Meep, on r²SCAN gives intermetallic SrRh$_2$Ga$_2$ (space group Fddd, orthorhombic) a WGP extinction ratio at λ = 365 nm of 20.6 dB and a WGP transmittance T at λ = 365 nm of 64 %.